Formula	Space group	System	Functional	Result
Ba2Gd(BO3)2Cl	P21/m	at 300 kelvin	DFT-r2SCAN	50% quantile of the κL-weighted phonon frequency distribution for a 100 nm grain size 46 cm⁻¹; 90% quantile of the κL-weighted phonon frequency distribution for a 100 nm grain size 252 cm⁻¹
CrIrCl6	C2	-	DFT-HSE06	calculated bandgap 2.86 eV
Hg2GeSiAs4	I-4	silicon on the germanium site (Si(Ge)), growth conditions most conducive to defect formation	r²SCAN+rVV10 with HSE06 band edges	formation energy E_f of the defect with charge 0 for a Fermi level at the top of the valence band -0.02 eV
ZrCo3Al2	P4/mmm	-	MACE-MPA-0 (machine-learned potential)	GH 77.03 GPa; VRH Young's modulus 199.9 GPa; elastic tensor component C11 254.3 GPa; elastic tensor component C12 110.9 GPa; elastic tensor component C13 122.7 GPa; elastic tensor component C33 259.6 GPa